Calculated properties

MgGa2O4 (I4/mmm) by GGA-PBE → unit-cell volume 157.2 Å³, number of formula units Z 2
HfSi$_5$C$_6$ (P3m1, No. 156) by r²SCAN → unit-cell volume (Z = 1) 134.4 Å³